r²SCAN gives Ca2ReO8As in I-4 a cell volume V of 298.8 Å³ and a number of formula units Z of 2.
PET-OMat-S (machine-learned potential) predicts that Ni3GeSi in Cmcm has a unit-cell volume of 250.4 Å³, a number of formula units Z of 4 and a volume per atom of 12.52 Å³.
SevenNet-0 (machine-learned potential) predicts that KRhF6 in R-3 has a unit cell volume (hexagonal axes, Z = 3) of 375.9 Å³.
PET-MAD-S 1.6+D3(BJ) (machine-learned potential) gives HfSe2I2 in P-1 a unit cell volume (Z = 2) of 318.5 Å³.
GGA-PBEsol gives SnAu3 in Pmmn a unit cell volume (8 atoms) of 148.3 Å³.
vdW-DF-cx gives Hf2CSb in P63/mmc a unit-cell volume of 136.4 Å³ and a number of formula units Z of 2.
GGA-PBEsol predicts that Zn3HgBeTe5 in Imm2 has a unit-cell volume (Z = 2) of 559.3 Å³ and a volume per atom of 27.96 Å³.
GGA-PBE predicts that YGeTe in P4/nmm has a unit-cell volume (Z = 2) of 153.2 Å³.